First-principles data

Calculations on Cs2PbPuO6 (C2/m) with DFT-r2SCAN yield a sizes of spin moments (with spin-orbit coupling, Pu) of 1.08 μB.
With r²SCAN+rVV10, we obtain for LiTlPuCl6 (P-31c) a sizes of spin moments (with spin-orbit coupling, Pu) of 3.68 μB and a net spin moment (with spin-orbit coupling) of 3.86 μB per formula unit.
Calculations on NpMoC2 (Pnma) with DFT-r2SCAN yield a sizes of spin moments (with spin-orbit coupling, Np) of 2.29 μB.
Calculations on K2TlCuCl5 (P4/mmm) with r²SCAN+rVV10 yield a sizes of spin moments (with spin-orbit coupling, Cu) of 0.30 μB and a net spin moment (with spin-orbit coupling) of 0.53 μB per formula unit.